DFT results

Within r²SCAN, La₂O₅C (space group C2/c, monoclinic) is found to have a bulk over shear modulus of 2.38, a longitudinal sound speed of 5.85 km/s, a transverse sound speed of 3.04 km/s, a mean sound speed of 3.40 km/s, a Debye temperature of 416 K and a minimum lattice thermal conductivity of 1.1 W/(m K). Within r²SCAN+rVV10, C₁₃H₁₃N₃O₂ (space group P2₁, monoclinic) is found to have a bulk over shear modulus of 2.65, a longitudinal sound speed of 3.62 km/s, a transverse sound speed of 1.82 km/s, a mean sound speed of 2.04 km/s, a Debye temperature of 290 K and a minimum lattice thermal conductivity of 0.92 W/(m K). ZrPd5Al (space group P4/mmm) was studied in r²SCAN (remark: metallic, and in good metals electrons carry most of the heat), where its bulk over shear modulus equals 2.42, its longitudinal sound speed equals 5.16 km/s, its transverse sound speed equals 2.66 km/s, its mean sound speed equals 2.98 km/s, its Debye temperature equals 352 K and its minimum lattice thermal conductivity equals 0.92 W/(m K). Within r²SCAN, SrMg3Ni (space group Pm-3m) (remark: metallic, and in good metals electrons carry most of the heat) is found to have a bulk over shear modulus of 1.91, a longitudinal sound speed of 4.81 km/s, a transverse sound speed of 2.67 km/s, a mean sound speed of 2.97 km/s, a Debye temperature of 304 K and a minimum lattice thermal conductivity of 0.67 W/(m K). Within r²SCAN+rVV10, BaS3 (space group P21212) is found to have a bulk over shear modulus of 1.67, a longitudinal sound speed of 4.17 km/s, a transverse sound speed of 2.41 km/s, a mean sound speed of 2.67 km/s, a Debye temperature of 267 K and a minimum lattice thermal conductivity of 0.56 W/(m K). Within r²SCAN, GaTh₂ (space group I4/mcm, tetragonal) (remark: metallic, and in good metals electrons carry most of the heat) is found to have a bulk over shear modulus of 2.23, a longitudinal sound speed of 3.31 km/s, a transverse sound speed of 1.75 km/s, a mean sound speed of 1.96 km/s, a Debye temperature of 193 K and a minimum lattice thermal conductivity of 0.41 W/(m K). Within r²SCAN, Ca2Ni4GeP3 (space group P-4m2) (remark: metallic, and in good metals electrons carry most of the heat) is found to have a bulk over shear modulus of 2.12, a longitudinal sound speed of 6.08 km/s, a transverse sound speed of 3.27 km/s, a mean sound speed of 3.65 km/s, a Debye temperature of 445 K and a minimum lattice thermal conductivity of 1.2 W/(m K). Within r²SCAN, Ti6IrSb (space group Pm-3) (remark: metallic, and in good metals electrons carry most of the heat) is found to have a bulk over shear modulus of 2.99, a longitudinal sound speed of 5.26 km/s, a transverse sound speed of 2.53 km/s, a mean sound speed of 2.84 km/s, a Debye temperature of 332 K and a minimum lattice thermal conductivity of 0.88 W/(m K). Within r²SCAN+rVV10, La4AsS3 (space group Pm-3m) (remark: metallic, and in good metals electrons carry most of the heat) is found to have a bulk over shear modulus of 1.82, a longitudinal sound speed of 5.01 km/s, a transverse sound speed of 2.82 km/s, a mean sound speed of 3.14 km/s, a Debye temperature of 314 K and a minimum lattice thermal conductivity of 0.67 W/(m K). Within r²SCAN, Sn₂Zr₃HfC₂ (space group P3m1, trigonal) (remark: metallic, and in good metals electrons carry most of the heat) is found to have a bulk over shear modulus of 1.58, a longitudinal sound speed of 5.57 km/s, a transverse sound speed of 3.27 km/s, a mean sound speed of 3.62 km/s, a Debye temperature of 412 K and a minimum lattice thermal conductivity of 0.98 W/(m K). Within r²SCAN+rVV10, SnSr₃N (space group Pm-3m, cubic) (remark: metallic, and in good metals electrons carry most of the heat) is found to have a bulk over shear modulus of 1.58, a longitudinal sound speed of 4.33 km/s, a transverse sound speed of 2.54 km/s, a mean sound speed of 2.81 km/s, a Debye temperature of 275 K and a minimum lattice thermal conductivity of 0.56 W/(m K). Within r²SCAN, Ga₃IrCa₃Ge₂ (space group P-62m, hexagonal) (remark: metallic, and in good metals electrons carry most of the heat) is found to have a bulk over shear modulus of 1.67, a longitudinal sound speed of 4.63 km/s, a transverse sound speed of 2.67 km/s, a mean sound speed of 2.97 km/s, a Debye temperature of 325 K and a minimum lattice thermal conductivity of 0.75 W/(m K).